HSE03 run on GdPdSb, (10-10) film, about 8 Å thick, with Pt for the outermost Pd finished: DOS within ~0.2 eV of E_F = 0.290 states/eV per atom, spin polarization near the Fermi level = 39.20 %, largest atomic spin magnetic moment = 7.200 μB
r2SCAN+rVV10 run on alpha-selenium dioxide (110) surface, terminated by a half-occupied layer of O over a half-occupied layer of Se, a half-occupied layer of O, a half-occupied layer of Se, 2 O, a half-occupied layer of O and Se finished: surface energy σ = 0.53 J/m2
DFT (r2SCAN) run on BaCu₂(PO₄)₂·H₂O [P2₁2₁2₁] finished: electron m* (∥ b) = 8.7 m_0, electron mass parallel to the a-axis = 19 m_0
DFT (r2SCAN) run on BaCu2O3 [Cmmm], at 300 K finished: phonon frequency below which 50% of the heat is carried = 58 cm^-1, phonon frequency below which 90% of the heat is carried = 232 cm^-1
DFT (r2SCAN) run on ZnTeSe₂ [I4̄3m] finished: E_form = -0.32 eV atom⁻¹
DFT (r2SCAN) run on Li₂SrTa₂O₇ [I4/mmm] finished: E_form = -3.05 eV atom⁻¹
DFT (r2SCAN) run on MoTe₂O₇ [P2₁/c] finished: E_form = -1.47 eV atom⁻¹
r2SCAN+rVV10 run on Zr₂SeS₃ [C2/m], at 300 kelvin finished: median heat-carrier speed in the most thermally conductive direction = 3.2 km/s, median lifetime of heat-carrying phonons along the direction of highest thermal conductivity = 22 ps
DFT (r2SCAN) run on amorphous Al2O3, Ag on Al's site, mean over sites (remark: the same calculation in HSE06 failed its lab check; a learned potential made the glass) finished: transition level ε(+/0) measured from the VBM = 0.12 eV, acceptor ionization energy (0/-) = 1.29 eV, transition level ε(-/2-) measured from the VBM = 1.69 eV, transition level ε(0/2-) measured from the VBM = 1.49 eV
r2SCAN+rVV10 with HSE06 band edges run on orthorhombic silicon diselenide, vacant selenium site (VSe), growth conditions most conducive to defect formation finished: defect formation energy with E_F halfway between the VBM and CBM = 1.37 eV
r2SCAN+rVV10 run on LiPb₂Br₆ [Pnnm] finished: interband imaginary permittivity ε″ at 0.5 eV = 4.1, interband imaginary permittivity ε″ at 0.75 eV = 0.65, interband imaginary permittivity ε″ at 1 eV = 1.8, interband imaginary permittivity ε″ at 1.25 eV = 2.5, interband imaginary permittivity ε″ at 1.5 eV = 2.0, interband imaginary permittivity ε″ at 2 eV = 1.6
DFT (PBEsol) run on Ni₈CrIn₇ [Cmmm], dopant pair: middle (remark: doubtful) finished: pair association energy (negative favors association) = 0.042 eV
r2SCAN+rVV10 run on NiAs-type magnesium sulfide finished: lattice thermal conductivity along the a axis at 300 K from the Boltzmann transport equation with r2SCAN = 9.78 W m⁻¹ K⁻¹, b-axis κ_l at T = 300 K obtained by solving the BTE with the r²SCAN functional = 9.78 W m⁻¹ K⁻¹, phonon thermal conductivity along the c axis at 300 K from r2SCAN Boltzmann transport calculations = 11.33 W m⁻¹ K⁻¹, phonon mean free path at which the normalized cumulative κ_L reaches 0.5 (BTE with r2SCAN, T = 300 K) = 14.5 nm, isotope-pure κ_ph at T = 300 K, averaged over directions (BTE, r2SCAN) = 10.83 W m⁻¹ K⁻¹, four-phonon contribution to the total scattering rate of heat-carrying phonons at 300 K (BTE, r2SCAN) = 14.5 %
DFT (r2SCAN) run on TiB2 on c-BN(001) finished: energy per unit interface area = 3.44 J/m2
r2SCANh run on Ag₁₅P₄S₁₆Cl₃ [I4̄3d] finished: calculated VBM–CBM gap = 2.41 eV
vdW-DF3-opt1 run on Tl₂Li₂SeTe [P4mm] finished: calculated VBM–CBM gap = 0.70 eV